DFT results

Within PET-OMAD-S (machine-learned potential), Pt2Mo-type VNi2 (+1.2% equibiaxial strain in (001)) is found to have a strain energy Es of 4.005 meV per atom and a direction-averaged in-plane stress σip (positive for tension) of 4.776 GPa. tetragonal FePt6Ni in P4/mmm (+2% equibiaxial strain in (001)) was studied in EAM (force field), where its strain energy Es equals 8.187 meV per atom and its direction-averaged in-plane stress σip (positive for tension) equals 4.538 GPa.